We ran DFT (r2SCAN) on orthorhombic Fe4Ni5Zn (space group Pmmm) (remark: 55% if the elements aren't told apart) and found that its largest {hkl} Wulff area fraction is 35 %.